Computed values

r2SCAN meta-GGA run on CoNi2InSb (cobalt nickel indium antimonide) (P3m1), constrained to the PdNi2InSb lattice finished: elastic stiffness c33 = 162.9 GPa, elastic stiffness c44 = 43.13 GPa, isotropic Poisson ratio (VRH) = 0.306, aggregate compressional wave velocity V_P = 4.314 km/s, S-wave velocity of the polycrystalline material = 2.280 km/s, θ_D^el = 299.0 K
B3LYP run on Zr2SnC MAX phase (P63/mmc) finished: elastic stiffness c33 = 226 GPa, elastic stiffness c44 = 83.7 GPa, elastic stiffness c66 = 73.6 GPa
GGA-PBEsol run on Y2IrPdC (yttrium iridium palladium carbide) (P4/mmm) finished: elastic stiffness c33 = 483.1 GPa, elastic stiffness c44 = 33.07 GPa, ħω_p (directional average) = 4.768 eV, Drude plasma frequency for light polarized in the basal plane = 3.689 eV, c-axis Drude plasma frequency = 6.401 eV, ρ_0λ averaged over transport directions = 14.21 10⁻¹⁶ Ω m²
GGA-PBEsol run on NaPbSb (sodium lead antimonide) (P4/nmm) finished: elastic stiffness c33 = 34.27 GPa, elastic stiffness c44 = 0.48 GPa, isotropic Poisson ratio (VRH) = 0.448